BaPt2Zn2 (space group I4/mmm) / DFT-r2SCAN / spectral width of the indefinite-permittivity range 0.00 eV / mean ε2 over 800–2500 nm (interband only, no Drude term) 26